Computed values

According to r²SCAN+D3(BJ), Sr2HfSe4 in Pbam (on the lattice of Sr2HfS4) has a theoretical min. direct gap of 1.139 eV.
At the HSE06 level, ordered Sr<sub>0.5</sub>Ca<sub>0.5</sub>Te<sub>2</sub> in P4/nbm shows a theoretical min. direct gap of 1.704 eV.
According to HSE06, YNbSe<sub>4</sub> in I4<sub>1</sub>/a (at 4 GPa) has a theoretical min. direct gap of 1.059 eV.
At the GW (G₀W₀@r²SCAN) level, AlBNP in Pmc21 shows a theoretical min. direct gap of 2.088 eV.